Simulation summary

TiSnPt2S7Te [Cm]; r2SCAN+D3(BJ); unit cell volume 513.4 Å³; number of formula units Z 2
Ba7I2Cl12 [P-6]; r2SCAN+rVV10; unit-cell volume 648.3 Å³; number of formula units Z 1; volume per atom 30.87 Å³
BaRh4S8 [C2/m]; DFT (r2SCAN); cell volume (26 atoms) 475.3 Å³; volume per atom 18.28 Å³
MgMoIr2 [P4/mmm]; DFT (r2SCAN); unit cell volume 59.59 Å³; number of atoms in the cell 4
CaNi2PdZn2 [P-3m1]; hybrid DFT (HSE06); unit cell volume (6 atoms) 97.45 Å³
HfScW2Mo2 [Imm2]; DFT (PBEsol); cell volume 213.0 Å³; number of formula units Z 2; volume per atom 17.75 Å³
CsRbPb2Br6 [P4/mmm]; hybrid DFT (HSE06); cell volume V 421.5 Å³; number of formula units Z 1; volume per atom 42.15 Å³
ScTiPt [P-62m]; r2SCAN+rVV10; volume of the unit cell (Z = 3) 165.3 Å³
W2Ga [I4/mcm]; TM; conventional cell volume (Z = 4) 182.1 Å³
Be2Mg3O5 [Imm2]; MACE-MPA-0+D3(BJ) (machine-learned potential); unit cell volume (Z = 2) 192.6 Å³
CdZn3S2Se2 [P3m1]; DFT (r2SCAN); cell volume V 180.4 Å³; number of atoms in the cell 8
AgCu2Cl4 [P-42m]; DFT (PBEsol); unit-cell volume (7 atoms) 157.8 Å³
GeSiO4 [P-421m]; DFT (PBEsol); unit-cell volume 104.4 Å³; number of atoms in the cell 12
NaGaS2 [P-6m2]; PBE+D3(BJ); cell volume 191.4 Å³; number of atoms in the cell 8
In2GaAlAs4 [P-4m2]; PET-OMAD-S (machine-learned potential); cell volume V 203.3 Å³; number of formula units Z 1; volume per atom 25.42 Å³
Ta3W4Al [Imm2]; DFT (PBE); unit cell volume 536.3 Å³; number of atoms in the cell 32
Au3TaSe2Te2 [Cmm2]; DFT (LDA); unit cell volume (Z = 2) 437.4 Å³
Mg30CoTiO32 [P4/mmm]; r2SCAN+U; cell volume V (Z = 1) 599.0 Å³
W3TiS5Se3 [P3m1]; rev-vdW-DF2; cell volume 230.0 Å³; number of formula units Z 1
RaWO4 [I41/a]; DFT (PBE); unit cell volume 444.5 Å³; number of atoms in the cell 24
rock-salt RbCl [Fm-3m]; hybrid DFT (HSE06); cell volume V 295.4 Å³; number of formula units Z 4
RhPt2Pd [P4/mmm]; r2SCAN+rVV10; conventional cell volume (Z = 1) 58.48 Å³
Na3Fe2S4 [Cmmm]; DFT (PBEsol); volume of the conventional unit cell 368.5 Å³; number of formula units Z 2
Hg5Se4Te [R3m]; DFT (PBEsol); cell volume V (hexagonal axes) 898.3 Å³; number of atoms in the cell 30
ScAgO3 [P63cm]; TPSS; volume of the unit cell (30 atoms) 375.5 Å³; volume per atom 12.52 Å³
Cu3SiTe [Cmcm]; r2SCAN+rVV10; cell volume 318.2 Å³; number of formula units Z 4
Si2N [P42/mnm]; DFT (r2SCAN); unit cell volume (Z = 2) 137.3 Å³
NaLiCo2O4 [Pmm2]; DFT (PBEsol); cell volume (8 atoms) 75.48 Å³
Sc2HfCu2 [P-3m1]; PET-MAD-S 1.6 (machine-learned potential); conventional cell volume (5 atoms) 96.29 Å³; volume per atom 19.26 Å³
KNiIO6 [P312]; DFT (PBE); unit cell volume 135.4 Å³; number of formula units Z 1
Tl2ZrBr6 [R-3]; rVV10; cell volume (hexagonal axes, Z = 3) 873.7 Å³
RuRh4Ni [Pm]; DFT (PBEsol); unit-cell volume 78.44 Å³; number of formula units Z 1